According to r2SCAN+U, MnH2P2O7 (C2/c) has a mean spins with what they induce (Mn) of 5 μB.